Computed values

AuCTh₃ (Cmcm, no. 63) by r2SCAN => conventional cell volume 494.2 Å³, number of atoms in the cell 20
AsGa₂P (Ima2, no. 46) by PBEsol => unit cell volume (32 atoms) 682.6 Å³
stishovite (O₂Si) (P4₂/mnm, no. 136) by PET-OMAD-S+D3(BJ) (machine-learned potential) => volume of the unit cell 46.55 Å³, number of formula units Z 2
Na3AuCl4 (I4/mmm) by PBE => volume of the conventional unit cell (16 atoms) 362.7 Å³, volume per atom 22.67 Å³
Cs2SrMnI5Br (I4mm) by r2SCAN => unit-cell volume (20 atoms) 882.4 Å³, volume per atom 44.12 Å³
Mg5NiPt4 (P4/mmm) by r2SCAN => unit-cell volume (Z = 1) 151.1 Å³
Ba₂O₆RuTi (Fm3̄m, no. 225) by MACE-MPA-0 (machine-learned potential) => unit cell volume (Z = 4) 529.7 Å³
Ge₂Mn₂Sm (I4/mmm, no. 139) by r2SCAN => conventional cell volume (Z = 2) 185.9 Å³, volume per atom 18.59 Å³